{"formula": "FeGaN2", "sg": "Pna2_1", "xc": "r²SCAN with the gap of HSE06, with independent particles", "193 nm k value of the film": 1.51, "optical constant n of the film at a wavelength of 193 nm": 2.04}